Computed values

At the AM05 level, Mg2AgGaTe3Se [P1, #1] (remark: doubtful: it includes the strain energy of another functional's geometry) shows an energy relative to the Cm order with 67% unlike pairs of 6.436 meV/atom.